## TlSr2OsO6 (P1)
DFT-HSE06 results
calculated band gap: 0.93 eV

## Ca2ThS4 (Cmmm), -3% uniaxial deformation along [001]
DFT-PBEsol results
calculated band gap: 2.16 eV

## CaMgNbO4F (C2/c)
DFT-HSE06 results
calculated band gap: 6.35 eV

## ordered Ba0.5Sr0.5O2 (C2/m), superlattice with a 1 + 1 repeat
GW (G₀W₀@r²SCAN) results
remark: doubtful: the cells may differ in a second way, such as a distortion that only some of them made, so their differences needn't come from the stated change
calculated band gap: 4.53 eV

## TlMgPuO6 (P42nm)
DFT-HSE06 results
calculated band gap: 2.32 eV

## Ti2IrSi2 (P4/mbm)
TPSS results
calculated band gap: 0.00 eV

## Ca2ScO3 (Immm)
DFT-HSE06 results
calculated band gap: 0.00 eV

## BaZnSbH (P3m1)
DFT (LDA) results
calculated band gap: 0.95 eV

## Ga3BAs4 (Cm)
DFT (LDA) results
calculated band gap: 0.40 eV

## GdTaxNb1−xO4 (x = 0.125) (C2/c), random alloy
DFT-HSE06 results
calculated band gap: 5.27 eV

## Cs3AtCl2 (P-3m1)
r²SCAN+rVV10 results
calculated band gap: 3.78 eV

## Cs3TlHg2Br8 (P-3m1)
DFT-HSE06 results
calculated band gap: 2.50 eV

## Cr3N2 (I4/mmm)
DFT-HSE06 results
calculated band gap: 0.00 eV

## SrAg2Pb2 (P4/nmm)
DFT-HSE06 results
calculated band gap: 0.00 eV

## RaPd2S4 (P21/m)
DFT-HSE06 results
calculated band gap: 1.82 eV

## CuMnO2 (C2/m)
DFT-HSE06 results
calculated band gap: 2.13 eV